Calculated properties

DFT (PBEsol) run on ordered Cs₂Te₂.₅Se₀.₅ [#8] finished: cell volume V (20 atoms) = 839.6 Å³
r2SCAN meta-GGA run on Cu₂InGaS₄ [#82] finished: volume of the conventional unit cell = 318.0 Å³, number of formula units Z = 2
DFT-LDA run on RbAg₃Te₂ [#164] (remark: doubtful: it relaxed to a cell whose proportions differ from the given one's by over 8%) finished: unit-cell volume (Z = 1) = 186.7 Å³
r2SCAN meta-GGA run on C40 NbSi₂ [#181] finished: volume of the unit cell = 131.0 Å³, number of atoms in the cell = 9
DFT-LDA run on NbSiO₄ [#65] finished: unit-cell volume = 113.6 Å³, number of atoms in the cell = 12, volume per atom = 9.468 Å³
HSE06 hybrid DFT run on Mg₃CuAg₂ [#123] finished: unit-cell volume = 105.7 Å³, number of formula units Z = 1, volume per atom = 17.62 Å³
BLYP run on livingstonite (HgSb₄S₈) (remark: it relaxed far from the starting structure) finished: unit cell volume (Z = 8) = 3657 Å³
DFT (PBEsol) run on MgCu₂Zn₃O₆ [#157] finished: cell volume = 139.8 Å³, number of formula units Z = 1, volume per atom = 11.65 Å³